Simulation summary

When tetragonal SrCu11 (I41/amd) is calculated with RPBE (remark: relaxed again to a volume 8% larger than its try's), the C adsorption energy (RPBE) is 3.13 eV.